Calculations on phosphorus incorporated on the sulfur sublattice in CuLaS2 (P2_1/c, No. 14) (4e (0.42, 0.12, 0.72), under optimal growth conditions for forming this defect) with r2SCAN with HSE06 band edges yield a formation energy with Fermi level in mid gap of 0.96 eV. Calculations on Cr2MnNa3Se6 (C2/m, No. 12) with HSE06 hybrid DFT yield a calculated least direct gap of 0.31 eV. Calculations on CoCrGaMn (F-43m, No. 216) with r2SCAN meta-GGA yield a wavelength (dip in reflectance) of 450 nm and a reflectance (dip in reflectance) of 45 %. Calculations on Nd6Pd13Zn4 (Im-3m, No. 229) with r2SCAN meta-GGA yield a bulk modulus of 114 GPa. With SevenNet-l3i5 (machine-learned potential), we obtain for Nb4FeCu (P4/nbm) (1 + 1 superlattice) a volume of 16.1 Å³ per atom. Calculations on I6NaU (C2, No. 5) with r2SCAN+U yield an electrons per atom (filled shells, U 6d) of 2.7, an electrons per atom (filled shells, U 5f) of 2.8, a band centre from the valence band top (filled shells, U 5f) of -1.04 eV, an electrons per atom (filled shells, I 5p) of 5.2 and a band centre from the valence band top (filled shells, I 5p) of -1.30 eV. With HSE06 hybrid DFT, we obtain for a vacancy on the sulfur sublattice in Cd3O2S (Cc, No. 9) (remark: further charges may be stable) a transition level above valence band (+2/+1) of 1.09 eV, a transition level below conduction band (+2/+1) of 0.05 eV, a transition level above valence band (+1/0) of 1.13 eV and a transition level below conduction band (+1/0) of 0.01 eV. Calculations on NiSi2YZn (I-4m2, No. 119) with DFT (PBEsol) yield a shear modulus of 79 GPa and a Young's modulus of 198 GPa. With r2SCAN meta-GGA, we obtain for Cu4ScTi2 (I4/mmm, No. 139) a quadrupole coupling size (Ti) of 13.4 MHz and a highest NQR line (Ti) of 2.88 MHz. With r2SCAN+rVV10, we obtain for Br2HgPb (R-3m, No. 166) an energy above hull of 132 meV/atom, a cohesive energy of 2.36 eV/atom, a density of 6.43 g/cm³ and a formation energy with spin-orbit coupling of -0.568 eV/atom. Calculations on EuPRbS4 (P2_1/m, No. 11) with HSE06 hybrid DFT yield a calculated band gap of 2.14 eV. Calculations on ClNO (Pnma, No. 62) (P = 3 GPa) with r2SCAN+D3(BJ) yield a calculated smallest direct gap of 1.872 eV. With r2SCAN+rVV10, we obtain for Ir2Te2Y5 (Cmce, No. 64) a plasma frequency of 1.55 eV, a rms Fermi velocity of 2.38 ×10⁵ m/s, a resistivity times mean free path of 54.2 ×10⁻¹⁶ Ω m², a lowest plasma frequency of 1.04 eV, a highest plasma frequency of 1.76 eV and a resistivity times mean free path along best axis of 42.1 ×10⁻¹⁶ Ω m². Calculations on BaLaLiTe3 (Cmcm, No. 63) with r2SCAN+rVV10 yield a formation energy of -1.79 eV per atom. Calculations on MgNiO7P2 (P2_1, No. 4) with r2SCAN+U yield a formation energy of -2.44 eV per atom. Calculations on In9Ni2Sr (P6/mmm, No. 191) with r2SCAN meta-GGA yield a field gradient Vzz (Sr) of -0.51 ×10²¹ V/m², a field gradient's asymmetry (Sr) of 0.00, a quadrupole coupling size (Sr) of 3.79 MHz, a highest NQR line (Sr) of 0.632 MHz, a field gradient Vzz (Ni) of -0.99 ×10²¹ V/m² and a field gradient's asymmetry (Ni) of 0.00.